Simulation summary

* RuCo2NaO6 (No. 148): r2SCAN+rVV10 unit-cell volume (hexagonal axes, 30 atoms) 352.2 Å³, volume per atom 11.74 Å³